Calculated properties

Formula & Space group & Method & 2p orbital population per C atom (occupied states) & Mean energy of the filled carbon 2p states measured from the valence band edge [eV] & 1s orbital population per H atom (occupied states) & Mean energy of the filled hydrogen 1s states measured from the valence band edge [eV] & 2p orbital population per O atom (occupied states) & Mean energy of the filled oxygen 2p states measured from the valence band edge [eV] \\
\hline
orthorhombic C$_7$H$_{10}$N$_2$O & Pca2$_1$ & r2SCAN+rVV10 & 2.8 & -5.52 & 0.7 & -6.26 & 4.8 & -4.03 \\